Calculated properties

When Y8CAs3Se3 (space group R-3m) is calculated with r2SCAN+rVV10, the spectral position of the reflectivity minimum is 670 nm and the reflectivity at the bottom of the spectral dip is 18 %.

We ran r2SCAN+rVV10 with HSE06 band edges on the NaCl(110)/SrTa2O6(100) interface and found that its valence band offset (NaCl relative to SrTa2O6) is -0.0965 eV and its conduction band offset (NaCl relative to SrTa2O6) is 1.79 eV.

We ran r2SCAN on In2Ti2O7 (space group C2/m) (300 K) and found that its κph ∥ a is 6.5 W m⁻¹ K⁻¹, its phonon thermal conductivity along b is 5.9 W m⁻¹ K⁻¹ and its κL along c is 6.2 W m⁻¹ K⁻¹.

When Nb2Ti3V4 (space group P-3m1) is calculated with AM05, the D(E) averaged from about 0.2 eV below to about 0.2 eV above EF is 1.267 states/eV per atom.

When CuInHfSe2S (space group Cmcm) is calculated with r2SCAN, the static dielectric constant κ is 53.

We ran r2SCAN on SrCa2Ag6 (space group P6/mmm) and found that its formation energy is -0.2 eV per atom.

When amorphous HfO2-SiO2-Ta2O5 (molar ratio 59.4:36.5:4.2) is calculated with r2SCAN with HSE06's shift (remark: a learned potential made the glass), the calculated Eg (Tauc) is 5.231 eV and the index of refraction (n) for 633 nm light is 1.875.

When electron carriers in CuSbF6 (copper(I) hexafluoroantimonate) (space group Fm-3m) is calculated with r2SCAN with spin–orbit coupling (remark: The undoped crystal's own electrons and holes change the coefficient by 10 μV/K or more up to 10²⁰ per cm³ at 300 K, up to 10²⁰ at 600 K and up to 10²⁰ at 900 K, and the second set's often at heavier doping and lower temperature too. Those values hang on the overlap, and on giving electrons and holes the same relaxation time. r2SCAN can close a real gap. HSE06 gives these bands a gap of 0.42 eV), the absolute Seebeck coefficient S(T = 900 K) at doping level N = 1e+18 cm⁻³ is -41 μV K⁻¹, the absolute Seebeck coefficient S(T = 900 K) at doping level N = 1e+19 cm⁻³ is -41 μV K⁻¹, the absolute Seebeck coefficient S(T = 900 K) at doping level N = 1e+20 cm⁻³ is -44 μV K⁻¹ and the absolute Seebeck coefficient S(T = 900 K) at doping level N = 1e+21 cm⁻³ is -48 μV K⁻¹.

We ran r2SCAN+rVV10 with HSE06 band edges on a vacancy on the As sublattice in MgZnSn2As4 (space group I-4) and found that its 0–0 transition energy for hole capture starting from charge state -1 is 0.56 eV, its Franck–Condon relaxation energy on hole trapping by the -1 charge state is 0.13 eV, its average phonon energy ⟨ħω⟩ for hole trapping at a defect of charge -1 is 17 meV, its S (Huang–Rhys, lower bound) for h⁺ capture at q = -1 is 7.8, its classical NMP hole-capture barrier (initial charge state -1) is 0.34 eV and its PL peak position for radiative hole capture by the -1 charge state is 0.42 eV.

We ran r2SCAN+U on Co3B7O13I (space group R3c) (300 K) and found that its κph ∥ a is 5.8 W m⁻¹ K⁻¹, its phonon thermal conductivity along b is 5.8 W m⁻¹ K⁻¹ and its κL along c is 8.0 W m⁻¹ K⁻¹.

When In4SnGeSe8 (space group R3m) is calculated with r2SCAN+rVV10 (remark: metallic, and in good metals electrons carry most of the heat), the longitudinal sound velocity vL is 3.15 km/s, the sound velocity vT (shear mode) is 0.93 km/s, the average acoustic velocity is 1.06 km/s, the TD is 105 K and the lower limit of lattice thermal conductivity is 0.31 W m⁻¹ K⁻¹.

We ran PBEsol on Li3SbS4 (lithium thioantimonate) (space group P-43m) and found that its frequency of the lowest Γ-point optical mode (negative values denote imaginary frequencies) is 113.8 cm^-1.

We ran r2SCAN on Zr3Pd4Bi2Sb2 (space group I-42m) (at 600 K) and found that its lattice thermal conductivity κL of an individual 100 nm crystallite along the a axis is 2.0 W m⁻¹ K⁻¹, its lattice thermal conductivity κL of an individual 100 nm crystallite along the b axis is 2.0 W m⁻¹ K⁻¹ and its lattice thermal conductivity κL of an individual 100 nm crystallite along the c axis is 1.8 W m⁻¹ K⁻¹.

When K3PuO4(OH)2·2H2O (space group P21/c) is calculated with r2SCAN+U, the valence band edge splitting ΔEv between spin channels is 0.26 eV and the opposite-spin conduction band edge above the CBM is 0.08 eV.

We ran PBEsol on V12Fe5B2 (space group Cmmm) and found that its density is 7.08 g/cc, its energy relative to competing phases is 50 meV atom⁻¹ and its density of states at the Fermi level is 0.86 per eV per atom.

When BaGa (space group P-1) is calculated with HSE06, the calculated band gap is 0.0 eV.

When ZnBeTe2 (space group Pna2_1) is calculated with r2SCAN+rVV10, the average volume per atom is 25 A^3/atom.

When TaVF6 (space group R-3m) is calculated with GW (G0W0@r2SCAN), the calculated minimum direct band gap is 3.12 eV, the VBM splitting between the two spin channels is 0.32 eV, the abs(E_CBM↑ − E_CBM↓) is 0.51 eV, the Z factor at the valence band edge is 0.69 and the spectral weight of the quasiparticle peak at the CBM is 0.70.

We ran r2SCAN on TbCo2B2 (space group I4/mmm) (remark: metallic, and in good metals electrons carry most of the heat) and found that its Pugh's ratio B/G is 1.38, its longitudinal sound velocity vL is 6.05 km/s, its sound velocity vT (shear mode) is 3.67 km/s, its average acoustic velocity is 4.06 km/s, its TD is 531 K and its lower limit of lattice thermal conductivity is 1.4 W m⁻¹ K⁻¹.

We ran r2SCAN0 on Pb3ZnSTe3 (space group R3m) and found that its calculated Eg^dir is 2.451 eV.

When GaPbIO6 (space group P312) (+0.5% biaxial strain parallel to (0001)) is calculated with DD-r2SCANH, the calculated Eg^dir is 4.357 eV.

We ran r2SCAN on ScHfPtZn (space group F-43m) and found that its spectral position of the reflectivity minimum is 520 nm and its reflectivity at the bottom of the spectral dip is 28 %.

When CdGa4P4S (space group R3m) is calculated with HSE06, the calculated band gap is 2.4 eV.

We ran PBEsol+DMFT at 600 K with a fixed double counting, paramagnetic on WFe14Al (space group P4/mmm) and found that its PM-state E_gap (DMFT) is 0.0 eV, its largest equal-time local moment ⟨m_z²⟩^(1/2) from dynamical mean-field theory (DMFT) is 2.62 μB and its maximum persistent local moment μ_loc (one Cartesian component, paramagnetic DMFT) is 2.31 μB.

When Tm2O2(CN2) (space group P-3m1) is calculated with r2SCAN, the Vzz at the C nucleus is -4.26 ×10²¹ V/m², the EFG asymmetry parameter η at the C site is 0.00, the Vzz at the O nucleus is -0.75 ×10²¹ V/m², the EFG asymmetry parameter η at the O site is 0.00, the abs(CQ) for O is 0.466 MHz and the position of the highest-frequency peak in the oxygen NQR spectrum is 0.140 MHz.

We ran MACE-MPA-0 (machine-learned potential) on Ti3Os (space group Immm) and found that its bulk modulus B0 is 169 GPa.

When Sc5RhGa4 (space group P4/mmm) is calculated with r2SCAN, the g(EF) is 0.46 per eV per atom.

We ran HSE12s on a (110)-oriented NbMo3 surface (space group Fm-3m) (film 11.2 angstroms in thickness) (remark: doubtful) and found that its D(E) averaged from about 0.2 eV below to about 0.2 eV above EF is 0.618 states/eV per atom.

We ran r2SCAN on Nb2B3 (space group Cmcm) and found that its mean linear expansion coefficient α at 100 K is 1.8 ppm/K, its mean linear expansion coefficient α at 200 K is 4.1 ppm/K, its mean linear expansion coefficient α at 300 K is 5.5 ppm/K, its mean linear expansion coefficient α at 400 K is 6.3 ppm/K, its mean linear expansion coefficient α at 500 K is 6.8 ppm/K and its mean linear expansion coefficient α at 700 K is 7.3 ppm/K.

When a (010)-oriented Mg2AsN3 surface (space group Cmc2_1) (N termination above Mg2As, from the bulk band edges) is calculated with HSE06, the E_vac − E_CBM is 1.8 eV.

When La2LuScO6 (space group P2_1/c) is calculated with PBEsol, the calculated Eg^dir is 3.990 eV.

When Ru7B3 (space group P63mc) is calculated with r2SCAN, the temperature coefficient of resistance (TCR) at 300 K is 0.38 % per K, the volume resistivity at 77 K is 19 μΩ·cm, the 300 K resistivity of a 8 nm line along the most conductive of the three axes is 120 μΩ·cm, the current-weighted MFP at 300 K is 1.4 nm, the Drude scattering time τ at 300 K is 4.8 fs and the electronic thermal conductivity κe at 300 K estimated using the Wiedemann-Franz law is 5.3 W m⁻¹ K⁻¹.